Within HSE06, on the structure from r2SCAN, rhombohedral O6Rb2TiU (space group R3m, no. 160) is found to have an ε_∞ (HSE06) of 5.08.
Within HSE06, on the structure from r2SCAN+rVV10, TlSbO3 (space group Fd-3m) is found to have an ε_∞ (HSE06) of 5.44.
Within HSE06, on the structure from r2SCAN, NaB2AsO6 (space group Fdd2) is found to have an ε_∞ (HSE06) of 2.71.
dolomite-type B2CaO6Sn was studied in HSE06, on the structure from r2SCAN+rVV10, where its ε_∞ (HSE06) equals 3.00.
Within HSE06, on the structure from r2SCAN, rhombohedral B2LiO6Ta (space group R-3, no. 148) is found to have an ε_∞ (HSE06) of 3.37.